Calculated properties

| Formula | Space group | Theory | Result |
|---|---|---|---|
| EuPdTl2 | Cmcm, orthorhombic | r2SCAN | ⟨V_Bader⟩(Eu) 21.7 Å3; ⟨V_Bader⟩(Pd) 22.4 Å3; ⟨V_Bader⟩(Tl) 27.8 Å3 |
| Ba3Pd3Zn8 | Immm | r2SCAN | ⟨V_Bader⟩(Ba) 27.9 Å3; ⟨V_Bader⟩(Pd) 22.7 Å3; ⟨V_Bader⟩(Zn) 19.6 Å3 |
| AgGa2Te4 | P-42m | r2SCAN+rVV10 | ⟨V_Bader⟩(Ag) 24.6 Å3; ⟨V_Bader⟩(Ga) 17.8 Å3; ⟨V_Bader⟩(Te) 39.0 Å3 |
| CoC4N2H4Cl2 | Cmmm, orthorhombic | r2SCAN+rVV10 | ⟨V_Bader⟩(Co) 9.9 Å3; ⟨V_Bader⟩(C) 9.2 Å3; ⟨V_Bader⟩(N) 12.2 Å3; ⟨V_Bader⟩(H) 5.2 Å3; ⟨V_Bader⟩(Cl) 27.4 Å3 |